First-principles data

MgZn3O4 (space group Cm)
functional: r2SCAN
G-modulus: 44.0 GPa
elastic modulus: 120 GPa
negative ratio of transverse to axial strain: 0.36
crystallographic density Dx: 5.00 g/cc
bulk modulus of elasticity: 143 GPa
AU: 0.03

Ba2Zn4SnGe3 (space group P-4m2)
functional: r2SCAN
density of states at the Fermi energy including spin-orbit interaction: 0.19 per eV per atom

Hf4TiS4Se6 (space group P3m1, no. 156)
functional: LDA
remark: doubtful: it includes the strain energy of another functional's geometry
E_f: -1.42 eV atom⁻¹

BiSb3Te3 (space group R-3m, no. 166), (0001) facet, terminated by Te over Bi
functional: r2SCAN+rVV10
workfunction: 4.53 eV

aluminum hafnium oxide (Al2HfO5) (space group Cmcm, no. 63)
functional: r2SCAN
G-modulus: 85.1 GPa
elastic modulus: 220 GPa
negative ratio of transverse to axial strain: 0.29
crystallographic density Dx: 5.87 g/cc
bulk modulus of elasticity: 175 GPa
AU: 0.34

Im-3m Na(110) on F-43m CdSe(110)
functional: r2SCAN+rVV10
remark: this method failed a lab check: work of separation
work of separation: 0.914 J/m2

cubic CdF2
functional: r2SCAN+rVV10
crystallographic density Dx: 6.47 g/cc
cohesive energy: 3.56 eV atom⁻¹
expt.: density = 6.33 g/cm³ (298 K), cohesive energy = 229.8 kcal/mol

NiAs2O6 (space group P-31m, no. 162)
functional: r2SCAN
E_f: -1.31 eV atom⁻¹

La-Ni-Sn compound LaNi2Sn2 (space group I4/mmm, no. 139)
functional: r2SCAN
calculated VBM–CBM gap: 0.00 eV

HfCu2Zn3 (space group P63/mmc)
functional: r2SCAN
ρλ figure of merit along the worst transport axis: 19.4 ×10⁻¹⁶ Ω m²

trigonal Pr2O3(0001)/cubic AgBr(111) interface
functional: r2SCAN+rVV10 with HSE06 band edges
remark: 4f levels left out
valence-band offset (Pr2O3 minus AgBr): -1.08 eV
conduction-band offset (Pr2O3 minus AgBr): 2.17 eV

hexagonal Mg(0001)/rhombohedral RbLaS2(0001), lattice match 2
functional: r2SCAN+rVV10
remark: this method failed a lab check: work of separation
work of separation: 0.146 J/m2